{"formula": "SnGe5Se5Te", "sg": "P3m1", "xc": "PBEsol", "unit cell volume (Z = 1) [Å³]": 280.0, "volume per atom [Å³]": 23.33}
{"formula": "AgPtTa₆", "sg": "#200", "xc": "PBEsol", "unit cell volume [Å³]": 137.0, "number of formula units Z": 1}
{"formula": "Zr₃Se₅Te", "sg": "#156", "xc": "r2SCAN+D3(BJ)", "remark": "doubtful", "unit cell volume [Å³]": 237.4, "number of formula units Z": 1, "volume per atom [Å³]": 26.38}
{"formula": "HfTiMnRh", "sg": "P4mm", "xc": "r2SCAN", "unit cell volume [Å³]": 60.13, "number of formula units Z": 1}
{"formula": "TlZr₄C₂", "sg": "#194", "xc": "r2SCAN", "unit cell volume (14 atoms) [Å³]": 252.3, "volume per atom [Å³]": 18.02}
{"formula": "KCl₂", "sg": "#12", "xc": "BEEF-vdW", "unit cell volume (Z = 4) [Å³]": 409.9, "volume per atom [Å³]": 34.16}
{"formula": "Ba4N2BrF", "sg": "R-3m", "xc": "r2SCAN+rVV10", "unit cell volume (hexagonal axes, Z = 3) [Å³]": 612.5, "volume per atom [Å³]": 25.52}
{"formula": "Ga₅In₃N₈", "sg": "#6", "xc": "GFN1-xTB (tight binding)", "unit cell volume [Å³]": 229.7, "number of formula units Z": 1}
{"formula": "SnCd2Se2Te", "sg": "P3m1", "xc": "LDA", "unit cell volume [Å³]": 147.3, "number of atoms in the cell": 6}
{"formula": "Pb₂TeO₅", "sg": "#15", "xc": "r2SCAN+rVV10", "unit cell volume (Z = 4) [Å³]": 473.6}
{"formula": "double half-Heusler NiFeTi₂Sb₂", "xc": "r2SCAN", "unit cell volume (24 atoms) [Å³]": 406.6, "volume per atom [Å³]": 16.94}
{"formula": "ZnSnF6", "sg": "Pn-3", "xc": "HSE06", "unit cell volume [Å³]": 479.4, "number of formula units Z": 4}